Formula	Space group	Case	Method	Remark	Formation enthalpy [eV/atom]	measured
ZrTiW₂Si₂	#99	-	HSE	-	-0.50	-
CuHg2InSe4	Cm	-	vdW-DF3-opt2	doubtful: it includes the strain energy of another functional's geometry	-0.24	-
Li2HgSiS2Se2	Fmm2	-	r²SCAN+SOC	-	-0.93	-
SrPdSb	#109	-	GGA-PBEsol	-	-0.90	-
Ca₂NiCuSn₄	#38	-	r²SCAN	-	-0.44	-
Ag₅Bi₂F₁₂	#12	-	r²SCAN	-	-1.73	-
Fe₂MnNiGe₈	#71	-	HSE	doubtful: it includes the strain energy of another functional's geometry	0.30	-
Sc₂TiO₅	#36	-	r²SCAN0	-	-3.76	-
BaYZn2Ge2	P63/mmc	-	r²SCAN	-	-0.66	-
LaMg₁₁Al	#12	-	r²SCAN	-	-0.09	-
AgZn₅	#140	-	HSE	-	0.08	-
SrCa₂Zn₂	#127	-	r²SCAN	-	-0.17	-
YSc₂In	#71	-	r²SCAN	-	-0.30	-
NaGeSb	P63mc	-	LDA	doubtful: it includes the strain energy of another functional's geometry	-0.18	-
TiNbSb	#107	-	AM05	doubtful: it includes the strain energy of another functional's geometry	-0.38	-
BaPt₂Zn₂	#139	-	r²SCAN+SOC	doubtful: it includes the strain energy of another functional's geometry	-0.66	-
Sc₈AuGa₂	#12	-	r²SCAN	-	-0.40	-
Nb₄Zn₅	#139	-	r²SCAN	-	-0.10	-
Sc₂Ni₂Si	#71	-	HSE	doubtful: it includes the strain energy of another functional's geometry	-0.75	-
RbCeTe₂	#166	-	PET-OMat-S (machine-learned potential)	-	-1.36	-
Fe7Co2Al3	Cm	-	HSE	doubtful: it includes the strain energy of another functional's geometry	-0.14	-
Ag5SF5	C2/m	-	r²SCAN	-	-1.04	-
Fe₅Ga	#12	-	GGA-PBEsol	-	-0.09	-
Cu₂HgSnSe₃S	#8	-	r²SCAN	-	-0.34	-
TiV₂O₆	#84	-	r²SCAN+U	-	-2.73	-
AlB2-type CrB₂	#191	-	OFR2	doubtful	-0.31	formation enthalpy = -31 kcal/mol (C32, hexagonal)
Sb2AsS2	C2/m	-	HSE06+D3(BJ)	-	-0.28	-
ZrTiRu₂N₄	#47	-	HSE	doubtful: it includes the strain energy of another functional's geometry	-0.66	-
Ti₂RuO₇	#14	-	r²SCAN+rVV10	-	-2.35	-
CdSiP₂	#122	-	optB86b-vdW	-	-0.20	formation enthalpy = -108.8 kJ/mol
Ac3CuMn2O9	P-3m1	-	r²SCAN+U	-	-2.81	-
La2Pd2Ga4SiGe	Pmn21	2 + 2 superlattice	SevenNet-0 (machine-learned potential)	doubtful: the cells may differ in a second way, such as a distortion that only some of them made, so their differences needn't come from the stated change	-0.72	-